Computed values

LaCeGeSi (space group Amm2) by r²SCAN -> states at the Fermi level per eV per atom of its element (La 5d) 0.68, states at the Fermi level per eV per atom of its element (La 4f) 0.066, states at the Fermi level per eV per atom of its element (Ce 5d) 0.71, states at the Fermi level per eV per atom of its element (Ce 4f) 0.54, states at the Fermi level per eV per atom of its element (Ge 4s) 0.011, states at the Fermi level per eV per atom of its element (Ge 4p) 0.18
orthorhombic AuNb6Zr (space group Amm2) by r²SCAN -> calculated band gap 0.0 eV
triclinic Ca3Mg2FeC6O18 (space group P-1), at 300 K by r2SCAN+U -> lattice thermal conductivity (a) 4.7 W/(m K), lattice thermal conductivity (b) 4.3 W/(m K), lattice thermal conductivity (c) 4.3 W/(m K)
SnSb2O6 (space group P-31m) by HSE -> electronic permittivity 4.34, refractive index 2.08, birefringence 0.023, reflectance below the gap 0.123, electronic polarisability 16.2 Å³ per formula unit
rhombohedral GaBiNa2Br6 (space group R3) by r2SCAN shifted to the HSE06 gap+SOC -> calculated onset above band gap 0.06 eV, onset of direct absorption at 10 per μm 2.37 eV, direct absorption at 589 nm 3.3 per μm, efficiency of an ideal solar cell 0.5 μm thick by direct absorption 24.7 %
monoclinic VFeCa2O6 (space group P21/c) by r2SCAN+U shifted to the HSE06 gap -> refractive index at long wavelengths 2.48, electronic permittivity 6.14, refractive index at 589 nm 2.73, birefringence at long wavelengths 0.022, birefringence at 589 nm 0.043, onset of direct absorption at 1 per μm 2.73 eV
monoclinic Ga2InScN4 (space group C2/m) by r²SCAN -> lowest optical phonon at the zone centre (negative if imaginary) 123.8 cm⁻¹, mean lattice thermal conductivity at 300 K 7.420 W/(m K), mean lattice thermal conductivity at 300 K with a single isotope of each element 7.439 W/(m K)
Ba2IrAgN (space group P4/mmm) by r2SCAN+rVV10 -> reflectance (450 nm) 44 %, reflectance (550 nm) 46 %, reflectance (633 nm) 47 %, reflectance (650 nm) 48 %
spinel CdDy2S4 by r2SCAN and r2SCAN+rVV10 -> highest polar longitudinal frequency 327 cm-1
monoclinic Na2Cs2B10O17 (space group C2/c) by r²SCAN -> quadrupole coupling size (Na) 3.29 MHz, highest NQR line (Na) 1.79 MHz
rhombohedral CoAgF3 (space group R-3c) by r2SCAN+U -> rms displacement along one axis at 0 K (Ag) 0.049 Å, rms displacement along one axis at 0 K (Co) 0.042 Å, rms displacement along one axis at 0 K (F) 0.071 Å
trigonal Ga3InTe3S (space group P3m1) by r2SCAN+D3(BJ) -> lowest optical phonon at the zone centre (negative if imaginary) 17.35 cm⁻¹
rhombohedral SnHgPb3Te5 (space group R3m) by rev-vdW-DF2 -> energy of formation -0.4 eV per atom
monoclinic SnZnCu2Se3S (space group Cm) by GGA-PBEsol -> volume 22 Å³ per atom
trigonal Ga3InP4 (space group P3m1) by GAM -> hole mass (harmonic mean over directions) 0.352 m_e
orthorhombic NbAg3Se2S2 (space group Cmm2), antisite Ag on the Nb sublattice by r2SCAN+rVV10 with HSE06 band edges (remark: further charges may be stable) -> zero phonon line (electron capture at charge 0) 1.32 eV, relaxation energy (electron capture at charge 0) 0.08 eV, emission peak if radiative (electron capture at charge 0) 1.24 eV, emission width at 300 K (electron capture at charge 0) 0.15 eV
orthorhombic SnAg5Y6 (space group Immm) by r²SCAN -> mean Bader basin volume (Y) 17.3 Å³, mean Bader basin volume (Ag) 30.5 Å³, mean Bader basin volume (Sn) 36.6 Å³
Ca3PbPo4 (space group Pmmm) by r2SCAN+rVV10 -> hole mass (along b) 0.059 m_e, hole mass (along a) 2.1 m_e, hole mass (along c) 3.0 m_e
tetragonal Ni6NbMg (space group P4/mmm) by r²SCAN -> mean Bader basin volume (Mg) 4.8 Å³, mean Bader basin volume (Nb) 12.0 Å³, mean Bader basin volume (Ni) 13.0 Å³
tetragonal AgMo2Hf3 (space group P4/mmm) by r²SCAN -> absorption of a small sphere in water (400 to 700 nm) 14 μm²/μm³, absorption of a small sphere in water (700 to 1350 nm) 5.3 μm²/μm³
rhombohedral GaInCuO4 (space group R3m) by r2SCAN+U -> volume 12 Å³ per atom
orthorhombic Sn2CoSr (space group Cmcm) by r²SCAN -> mean Bader charge (Sr) 1.39 e, mean Bader charge (Co) -0.35 e, mean Bader charge (Sn) -0.52 e
MgxCr1−xO (x = 0.938) (space group Fm-3m), configurationally random alloy by r²SCAN -> density 3.72 g/cm³
InLiSi2O6 clinopyroxene by r²SCAN -> energy above hull 0.0 meV/atom, cohesive energy 5.69 eV/atom, density 4.03 g/cm³
KHg2NbMo2Te2Se4 (space group Cm) by r2SCAN+rVV10 -> calculated band gap 0.7 eV
hexagonal Al3U2C4 (space group P63/mmc) by r²SCAN -> mean interband ε2 from 800 to 2500 nm 14
fergusonite LuNbO4 (space group C2/c) by GGA-PBEsol -> bulk modulus 163 GPa
tetragonal Cu6BaAs2 (space group P4/mmm) by r2SCAN+rVV10 -> density 7.42 g/cm³, energy above competing phases 16 meV/atom, cohesive energy 4.01 eV/atom, states at Fermi level 0.33 per eV per atom
Ca2TiO(PO4)2 (space group Cc) by r²SCAN -> static permittivity 24
Y5As4P (space group I4/m) by r²SCAN -> electrons per atom (filled shells, Y 4d) 1.9, electrons per atom (filled shells, As 4s) 1.5, band centre from the Fermi level (filled shells, As 4s) -10.33 eV, electrons per atom (filled shells, As 4p) 4.0, band centre from the Fermi level (filled shells, As 4p) -2.24 eV, electrons per atom (filled shells, P 3p) 4.0
orthorhombic Zr2SrO5 (space group Pnma), (0 1 1)-oriented surface by r²SCAN -> surface energy 0.9 J/m²
Rb5InBr6 (space group C2/m) by r2SCAN+SOC -> valence spin splitting 0.00 meV, valence spin splitting coefficient α 0.00 eV Å, conduction spin splitting 0.00 meV, conduction spin splitting coefficient α 0.00 eV Å